We ran HSE06 on tetragonal HfZnGa2 (No. 123) and found that its volume of the conventional unit cell (4 atoms) is 65.77 Å³. When monoclinic SnGeSSe3 (No. 8) is calculated with PET-MAD-S 1.6+D3(BJ) (machine-learned potential), the unit cell volume (24 atoms) is 568.8 Å³.